First-principles data

- PdAg2Zn3 [Cmmm]: r²SCAN number of 4d electrons per palladium atom in filled states 9.6, occupied Pd 4d band centre relative to E_F -3.25 eV, number of 4d electrons per silver atom in filled states 9.9, occupied Ag 4d band centre relative to E_F -5.40 eV, number of 3d electrons per zinc atom in filled states 10, occupied Zn 3d band centre relative to E_F -7.69 eV
- CoGaHfNi [F-43m]: r²SCAN + SOC hafnium orbital moment m_orb for S ∥ a -0.003 μB, cobalt orbital moment m_orb for S ∥ a 0.058 μB, nickel orbital moment m_orb for S ∥ a 0.042 μB
- MgCdZn2S4 [P-42m], +1% biaxial strain in the (001) plane: LDA mean atomic volume 20.8 Å³ per atom
- InSiTe [R-3m], H_i center: HSE06 (+1/-1) charge transition level above the VBM 0.41 eV, (+1/-1) charge transition level below the CBM 0.49 eV
- Cu2O4Pd [C2/m]: r²SCAN+U magnetic moment per atom 0.00 μB/atom
- Ba2Hf7O16 [R-3], V_O^{×} center: r²SCAN change in net spin moment caused by a single vacancy 0.00 μB
- Cu2La4O [I4/mmm]: r²SCAN Im ε_inter at ħω = 0.5 eV 41, Im ε_inter at ħω = 0.75 eV 35, Im ε_inter at ħω = 1 eV 30, Im ε_inter at ħω = 1.25 eV 22, Im ε_inter at ħω = 1.5 eV 18, Im ε_inter at ħω = 2 eV 17
- TaN (11-20) [P-6m2]/fcc Cu (111): r²SCAN+rVV10 interface separation energy 3.14 J m⁻², shortest interatomic distance across the interface 2.03 Å, contact potential difference Φ(TaN) − Φ(Cu) -0.401 eV
- Ca2CdZnSe4 [Fmm2]: r²SCAN absorption edge at α = 10 μm⁻¹ 3.273 eV, reflectance at 589 nm 18.79 %, refractive index at 589 nm 2.530, extinction coefficient at 589 nm 0.006, refractive index at 193 nm 1.779, extinction coefficient at 193 nm 1.368
- Ge2Mg2NiRu [Ibam]: r²SCAN unscreened Drude plasma energy 3.24 eV, smallest principal Drude plasma energy ħω_p 2.58 eV, first (lowest) plasmon energy 17.35 eV, localized surface plasmon resonance quality factor −ε_1/ε_2 at 633 nm 0.05, solar-weighted absorptance of an optically thick sample 48 %, daylight transmittance of a 10 nm film 34 %
- Ge3Hf5 [P63/mcm], Au_Hf center (15-fold site), 1 in 20: PBEsol N(E) within ~0.4 eV of E_F 0.500 states/eV per atom
- As2BaO8Pt [C2/m]: r²SCAN electron effective mass m_n* (density of states) 5.8 m_0, effective density of states at the conduction band edge at 300 K 3.5e+20 cm⁻³, energy of the next conduction band above the lowest one 0.56 eV, hole effective mass m_h* 2.4 m_0, density of states effective mass of holes 4.3 m_0, hole effective density of states (Nv) at 300 K 2.2e+20 cm⁻³
- NbRu [P4/mmm]: r²SCAN N_4d(E_F) of Nb in states/(eV·Nb atom) 1.27, N_4d(E_F) of Ru in states/(eV·Ru atom) 0.87
- N6Na3Np2U [C2/m]: r²SCAN calculated lowest direct bandgap 0.26 eV, calculated band gap including spin-orbit coupling 0.00 eV
- BaCrO6Se [C2]: r²SCAN and HSE06 (remark: signs depend on the cell's orientation) piezoelectric coefficient d14 18.5 pC/N, piezoelectric coefficient d16 24.1 pC/N, piezoelectric coefficient d21 -0.4 pC/N, piezoelectric coefficient d22 1.3 pC/N, piezoelectric coefficient d23 1.0 pC/N, piezoelectric coefficient d25 -0.4 pC/N
- AlB3O7Sr [Cmme], at 600 K: r²SCAN phononic part of the thermal conductivity 6.3 W/(m·K), k_L (no isotope scattering) 6.3 W/(m·K), lattice thermal conductivity κ_L for 100 nm grains 5.1 W/(m·K), lattice heat diffusivity 1.6 mm²/s, isochoric heat capacity per unit volume 3.89 MJ/(m³ K), anharmonic linewidth/frequency (heat-capacity-weighted, %) 2.6
- CsK2CrF6 [P21/c]: r²SCAN+U saturation magnetization 0.19 T
- CaF8La2 [C2/m]: r²SCAN shifted to the HSE06 gap RI (long-wavelength limit) 1.56, ε_∞ 2.43, refractive index at 589 nm 1.57, birefringence in the long-wavelength limit 0.022, optical anisotropy Δn (589 nm) 0.022, Abbe number 110
- BiKTe2 [R3m], at 3 GPa: r²SCAN (remark: without LO-TO splitting) highest-frequency Γ mode without LO–TO splitting 149 cm⁻¹
- CuAlTe2 [I-42d]: r²SCAN density ρ 5.24 g/cc, energy relative to the most stable decomposition products -35 meV/atom, atomisation energy per atom 3.43 eV per atom; vs measured: density = 5.5 g/cm³ (chalcopyrite)
- Ge2O7Sc2 [Fd-3m]: HSE06 calculated VBM–CBM gap 5.60 eV
- Nd2Te3 [Pnma]: r²SCAN0 heat of formation -1.93 eV per atom; vs measured: Nd2Te3 (phase not stated): formation enthalpy = -190 kcal/mol (298 K)
- Ca2(PO4)Cl [Pbcm]: r²SCAN compression modulus 73 GPa
- TiPdCu [Pnma]: r²SCAN ρλ along the worst axis 22.8 ×10⁻¹⁶ Ω m²